Computed values

CaNiCu4 in P-6m2
functional: DFT-r2SCAN
r2SCAN electron-phonon resistivity at 300 K in the lowest-resistivity direction: 6.89 uOhm cm
resistivity anisotropy ρ_max/ρ_min (r2SCAN): 1.07
phonon-limited resistivity at 77 K from the Ziman formula (r2SCAN): 1.13 uOhm cm
r2SCAN phonon-limited TCR at 300 K: 0.362 % per K
Drude relaxation time at 300 K (r2SCAN): 28.0 fs
r2SCAN plasma frequency: 4.92 eV

Pt₃IrSr₄P₄ in R3, No. 146
functional: DFT-r2SCAN
r2SCAN electron-phonon resistivity at 300 K in the lowest-resistivity direction: 249.94 uOhm cm
resistivity anisotropy ρ_max/ρ_min (r2SCAN): 1.12
phonon-limited resistivity at 77 K from the Ziman formula (r2SCAN): 37.94 uOhm cm
r2SCAN phonon-limited TCR at 300 K: 0.373 % per K
Drude relaxation time at 300 K (r2SCAN): 4.5 fs
r2SCAN plasma frequency: 2.05 eV